Simulation summary

trigonal scandium gallium fluoride (Sc<sub>2</sub>GaF<sub>9</sub>) in No. 164 (-3.6% uniaxial deformation along [0001], cell otherwise fixed) was studied in HSE06+BSE, where its electron–hole binding energy of the lowest direct excitonic state equals 2.667 eV, its lowest dipole-allowed exciton energy equals 6.715 eV and its BSE refractive index at 589 nm equals 1.511. Within DFT (r2SCAN), trigonal yttrium carbide (Y<sub>4</sub>C) in No. 164 is found to have a mean interband ε″ (800–2500 nm) of 17. A (10-10) slab of rhombohedral ordered LiTa<sub>0.25</sub>Nb<sub>0.75</sub>O<sub>3</sub> in No. 146 (terminated by 4 O, with Li<sub>4</sub>TaNb<sub>3</sub>O<sub>4</sub> beneath) was studied in DFT (r2SCAN), where its surface energy γ̄ (mean of top and bottom surfaces) equals 1.24 J m-2, its occupied surface-state energy relative to the VBM equals 0.42 eV, its energy of the lowest unoccupied surface state below the CBM equals 0.17 eV and its azimuthally averaged mean surface stress (tensile > 0) equals 0.1 N/m. monoclinic Cu<sub>2</sub>Na<sub>2</sub>TeO<sub>6</sub> in No. 12 (at a temperature of 600 K) was studied in DFT (r2SCAN), where its median heat-carrier MFP equals 13 nm, its median group velocity of heat-carrying phonons equals 3.0 km/s and its median τ of heat-carrying phonons equals 3.2 ps. orthorhombic La<sub>2</sub>OTe<sub>2</sub> in No. 72 was studied in HSE06+SOC, where its intrinsic Seebeck coefficient along the c axis at 300 K equals 91 μV K⁻¹, its intrinsic Seebeck coefficient along the c axis at 600 K equals 15 μV K⁻¹ and its intrinsic Seebeck coefficient along the c axis at 900 K equals -20 μV K⁻¹. tetragonal Sr-Mg-Rh-Ga compound SrMg<sub>2</sub>RhGa in No. 123 was studied in DFT (r2SCAN), where its Im ε<sub>inter</sub> at ħω = 3 eV equals 13 and its Im ε<sub>inter</sub> at ħω = 5 eV equals 4.6. Within DFT-PBEsol, Pb2ScBiSn2O9 in Cmmm (remark: doubtful) is found to have a reciprocal of the direction-averaged inverse hole effective mass of 1.454 m_0. A (101) slab of orthorhombic strontium copper oxide (SrCu<sub>2</sub>O<sub>3</sub>) in No. 65 (SrCu<sub>2</sub>O<sub>3</sub>-terminated, with SrCu<sub>2</sub>O<sub>3</sub> beneath, from the bulk band edges) was studied in hybrid DFT (HSE06), where its surface ionization energy equals 4.76 eV. Within r²SCAN shifted to the HSE06 gap, orthorhombic La<sub>4</sub>OS<sub>4</sub>Cl<sub>2</sub> in No. 36 is found to have an a-axis refractive index at 589 nm of 2.42, a refractive index n<sub>b</sub> at 589 nm of 2.36 and a RI at 589 nm (along c) of 2.42. Within DFT (r2SCAN), orthorhombic Ba-Cu-Ga compound Ba<sub>3</sub>Cu<sub>2</sub>Ga<sub>9</sub> in No. 71 is found to have a real part ε<sub>1</sub> of the complex permittivity for 633 nm light of -3.1 and an imaginary part of the relative permittivity at 633 nm of 30. Within DFT (r2SCAN), tetragonal calcium ruthenium oxide (CaRuO<sub>4</sub>) in No. 141 is found to have a principal component of the electric field gradient at the calcium site of 1.35 ×10²¹ V/m², a (V<sub>xx</sub> − V<sub>yy</sub>)/V<sub>zz</sub> at the Ca site of 0.00, a Ca quadrupolar coupling constant C<sub>Q</sub> (absolute value) of 1.33 MHz, a highest-frequency Ca NQR line of 0.286 MHz, a principal component of the electric field gradient at the ruthenium site of -5.77 ×10²¹ V/m² and a (V<sub>xx</sub> − V<sub>yy</sub>)/V<sub>zz</sub> at the Ru site of 0.00. Within SG4, orthorhombic Ba<sub>2</sub>ZnAsBi in No. 36 is found to have a computed band gap E<sub>g</sub> of 0.00 eV.